DFT results

MgAlSe2I (space group P2/m, #10) | PBE+D3(BJ) | volume of the unit cell (5 atoms) 133.5 Å³
GdRu2Si2 (space group I4/mmm) | LDA+U | volume of the unit cell 161.1 Å³ | number of atoms in the cell 10 | volume per atom 16.11 Å³
Pb2SeTe (space group R-3m, #166) | BLYP | volume of the unit cell (hexagonal axes) 425.6 Å³ | number of formula units Z 3
Y4BBr6 (space group C2/c, #15) | r2SCAN+rVV10 | volume of the unit cell (Z = 8) 2445 Å³